ZrBe2 (P6/mmm); r2SCAN; cell volume V: 40.95 Å³; number of formula units Z: 1